Calculated properties

FeCoNi6 (Pmm2) was studied in PBEsol, where its cell volume (Z = 1) equals 83.95 Å³. Within PET-OMAD-S (machine-learned potential), Cd2MgS2Se (Imm2) is found to have a cell volume V of 301.3 Å³ and a number of formula units Z of 2. ScGa7N8 (Cm) was studied in r2SCAN, where its cell volume V (32 atoms) equals 375.7 Å³. SnSi11 (P-4m2) was studied in r2SCAN, where its volume of the conventional unit cell equals 254.0 Å³ and its number of formula units Z equals 1.